Calculated properties

Formula  Space group  Case  Method  Result
ThNiGe  F-43m  temperature: 300  Boltzmann equation in r2SCAN  average κ$_{L}$ (r2SCAN, 300 K) 2.66 W m-1 K-1
LiNaO$_{4}$Ta$_{2}$  #160  temperature: 300  Boltzmann equation in r2SCAN  average κ$_{L}$ (r2SCAN, 300 K) 24.2 W m-1 K-1
monazite-type BiO$_{4}$P  #14  temperature: 300  Boltzmann equation in r2SCAN  average κ$_{L}$ (r2SCAN, 300 K) 1.47 W m-1 K-1; lattice thermal conductivity along the least conductive direction at 300 K (BTE, r2SCAN) 1.26 W m-1 K-1; ratio of κ$_{L}$ in the most conductive direction to that in the least conductive at 300 K (Boltzmann transport, r²SCAN) 1.41; average frequency-normalised phonon broadening at 300 K at the r2SCAN level 4.2 %; proportion of κ$_{L}$ due to wave-like phonon tunnelling at 300 K (Boltzmann equation, r2SCAN) 28 %
CeLi$_{2}$N$_{2}$  #164  temperature: 300  Boltzmann equation in r2SCAN  average κ$_{L}$ (r2SCAN, 300 K) 7.44 W m-1 K-1; lattice thermal conductivity along the least conductive direction at 300 K (BTE, r2SCAN) 5.56 W m-1 K-1; ratio of κ$_{L}$ in the most conductive direction to that in the least conductive at 300 K (Boltzmann transport, r²SCAN) 1.51; average frequency-normalised phonon broadening at 300 K at the r2SCAN level 5.1 %; proportion of κ$_{L}$ due to wave-like phonon tunnelling at 300 K (Boltzmann equation, r2SCAN) 5 %